triclinic C₄H₂₀Cl₆Ir₂O₆ [#2] ((001) biaxial strain, ε = -0.8%) was studied in r2SCAN+D3(BJ)-ATM, where its mean atomic volume equals 11.0 A^3/atom.

Within DFT (r2SCAN), cubic AuNi₄Y [#216] is found to have an imaginary part of the interband dielectric function at 0.5 eV of 61, an imaginary part of the interband dielectric function at 0.75 eV of 46, an imaginary part of the interband dielectric function at 1 eV of 52, an imaginary part of the interband dielectric function at 1.25 eV of 41, an imaginary part of the interband dielectric function at 1.5 eV of 39 and an imaginary part of the interband dielectric function at 2 eV of 24.

The Mössbauer hyperfine parameters of 193Ir in monoclinic Ca₈CuIr₂ [#8] was studied in DFT (r2SCAN), where its chemical isomer shift of Ir relative to iridium metal equals 2.27 mm/s.

Within DFT-PBEsol, cubic Pd₃Si [#221] (constrained to the Ni₃Si lattice) is found to have a stiffness matrix element C44 of 320.5 GPa, a polycrystalline Poisson's ratio ν (Hill average) of 0.363, an isotropic aggregate VP of 8.768 km s⁻¹, an aggregate shear-wave velocity VS of 4.063 km s⁻¹ and a Debye temperature (elastic) of 624.9 K.

tetragonal GeNiPt [#129] was studied in DFT (r2SCAN), where its nearest-neighbour bond length d(Ni–Ge) equals 2.37 Å and its nearest-neighbour bond length d(Pt–Ge) equals 2.44 Å.

Within hybrid DFT (HSE06), an Y_{La} center in hexagonal Ag₂Al₃La [#191] (1 in every 9 substituted) is found to have a ΔE_sub of 0.42 eV.

Within DFT (r2SCAN), tetragonal Ir₂ScZn [#123] is found to have a bandwidth of hyperbolic dispersion of 0.03 eV and a ⟨ε2^inter⟩ (800–2500 nm) of 36.

Within r2SCAN+rVV10 with HSE06 band edges, an Al_{Ge} center in orthorhombic germanium monosulfide [#62] is found to have a number of unpaired electrons (q = +1) of 0.00, a number of unpaired electrons (q = 0) of 1 and a number of unpaired electrons (q = -1) of 0.00.